{"compound": "Fe6NiPt", "space_group": "P4/mmm", "method": "DFT-PBEsol", "remark": "another spin order may be lower", "magnetic moment [μB per formula unit]": 16.89}
{"compound": "AsFe5Te3", "space_group": "P4mm", "method": "DFT (r2SCAN)", "magnetic moment [μB per formula unit]": 0.00}
{"compound": "CoScTe", "space_group": "F-43m", "method": "r2SCAN+rVV10", "magnetic moment [μB per formula unit]": 0.00}
{"compound": "YFe2GeSi", "space_group": "I4mm", "method": "DFT (r2SCAN)", "magnetic moment [μB per formula unit]": 5.13}
{"compound": "BiI3O9", "space_group": "R-3", "method": "r2SCAN+rVV10", "magnetic moment [μB per formula unit]": 0.00}
{"compound": "O7Pb2Si2Zn", "space_group": "P42/mnm", "method": "DFT (r2SCAN)", "magnetic moment [μB per formula unit]": 0.00}
{"compound": "Cu3O8P2", "space_group": "P-1", "method": "DFT-PBEsol", "remark": "not the ground state; doubtful: two programs disagree under PBEsol", "magnetic moment [μB per formula unit]": 2.78}
{"compound": "MnNi5O8", "space_group": "F-43m", "method": "PBE+U", "remark": "another spin order may be lower", "magnetic moment [μB per formula unit]": 13.01}
{"compound": "CuF6Fe2", "space_group": "P-1", "method": "r2SCAN+U", "magnetic moment [μB per formula unit]": 0.00}
{"compound": "lutetium(III) telluride", "space_group": "Fddd", "method": "r2SCAN+rVV10", "magnetic moment [μB per formula unit]": 0.00}
{"compound": "CuS8Sn4", "space_group": "F-43m", "method": "DFT (r2SCAN)", "magnetic moment [μB per formula unit]": 0.00}
{"compound": "Ba2FeS6Sr", "space_group": "I4/m", "method": "OFR2", "remark": "another spin order may be lower", "magnetic moment [μB per formula unit]": 3.93}